DFT results

| Formula | Symmetry | Method | Result |
|---|---|---|---|
| Ca₃Ag₄Bi₄ | Immm, orthorhombic | r²SCAN+rVV10 | distance to the convex hull 59 meV/atom; energy of cohesion 3.15 eV per atom; DOS at the Fermi level 0.22 per eV per atom; Sommerfeld constant without mass enhancement 5.6 mJ/(mol K²); mass density 8.02 g/cc; formation enthalpy with spin-orbit coupling -0.455 eV per atom |
| Ba₅Ag₂Zn | I4/mcm, tetragonal | r2SCAN meta-GGA | distance to the convex hull 28 meV/atom; energy of cohesion 2.34 eV per atom; DOS at the Fermi level 0.71 per eV per atom; Sommerfeld constant without mass enhancement 13.36 mJ/(mol K²); mass density 4.83 g/cc |
| RbNiPaTe3 | P21/m | r²SCAN+rVV10 | distance to the convex hull 52 meV/atom; energy of cohesion 4.25 eV per atom; DOS at the Fermi level 0.33 per eV per atom; Sommerfeld constant without mass enhancement 4.68 mJ/(mol K²); mass density 6.38 g/cc; formation enthalpy with spin-orbit coupling -0.908 eV per atom |
| Fe₃Co | I4/mmm, tetragonal | r2SCAN meta-GGA | distance to the convex hull 11 meV/atom; energy of cohesion 4.80 eV per atom; DOS at the Fermi level 0.35 per eV per atom; Sommerfeld constant without mass enhancement 3.28 mJ/(mol K²); mass density 8.21 g/cc |